Simulation summary

According to DFT-r2SCAN, Zr2Pt2Zn15 (space group R-3m) has a λ_dip (reflectance) of 450 nm and a reflectance at the dip of 43 %. At the DFT-r2SCAN level, Hf2TiInC (space group P4/mmm) shows a λ_dip (reflectance) of 690 nm and a reflectance at the dip of 40 %. At the r2SCAN+rVV10 level, Tl3Pb2BiSe6 (space group C2/m) shows a λ_dip (reflectance) of 680 nm and a reflectance at the dip of 32 %. At the DFT-r2SCAN level, Ti4ZnGaN2 (space group P-6m2) shows a λ_dip (reflectance) of 580 nm and a reflectance at the dip of 47 %. According to DFT-r2SCAN, ScCu3Zn9 (space group C2/m) has a λ_dip (reflectance) of 470 nm and a reflectance at the dip of 53 %. At the DFT-r2SCAN level, La3Mg2Ga9 (space group Immm) shows a λ_dip (reflectance) of 410 nm and a reflectance at the dip of 59 %. According to DFT-r2SCAN, Sc5Rh6Au (space group Immm) has a λ_dip (reflectance) of 410 nm and a reflectance at the dip of 39 %. At the DFT-r2SCAN level, LaIrSn2 (space group Immm) shows a λ_dip (reflectance) of 670 nm and a reflectance at the dip of 42 %.